Computed values

When rhombohedral TaSi3C3Sn (R3m, rhombohedral) is calculated with rev-vdW-DF2, the unit cell volume (hexagonal axes, Z = 3) is 320.9 Å³.
When orthorhombic BiF3 (Ama2, orthorhombic) is calculated with r2SCAN meta-GGA, the unit cell volume (32 atoms) is 448.6 Å³.
We ran PET-OMAD-S (machine-learned potential) on WMoSi2C4 (P3m1) and found that its unit cell volume is 91.68 Å³ and its number of atoms in the cell is 8.
We ran r2SCAN meta-GGA on fluorite-type CoSi2 and found that its unit cell volume (Z = 4) is 150.0 Å³ and its volume per atom is 12.50 Å³.